1. Ba2ZnSn2 in C2/m: r2SCAN meta-GGA bulk modulus 34 GPa
2. C11H7N5 in Cc: r²SCAN+rVV10 bulk modulus 14 GPa
3. C10H10Br2O2 in Cc: r²SCAN+rVV10 bulk modulus 12 GPa
4. ZrTeHI in R3m: PET-OMat-S+D3(BJ) (machine-learned potential) bulk modulus 44 GPa
5. ZrSi2 in P42/nmc: r2SCAN meta-GGA bulk modulus 131 GPa
6. Sr3La3Si4 in Amm2: r2SCAN meta-GGA bulk modulus 48 GPa
7. Ir2ZnB in Cmcm: r2SCAN meta-GGA bulk modulus 249 GPa
8. Ru2CoNiAl4 in P4mm: GGA-PBEsol bulk modulus 198 GPa
9. MgCo2Al in P4/mmm: r2SCAN meta-GGA bulk modulus 91 GPa
10. Ca3AgIn in Cmcm: r2SCAN meta-GGA bulk modulus 30 GPa
11. Y3RuGa3Ge2 in P-62m: PET-OMAD-S (machine-learned potential) bulk modulus 90 GPa
12. MnZn2 in Fd-3m: r2SCAN meta-GGA bulk modulus 96 GPa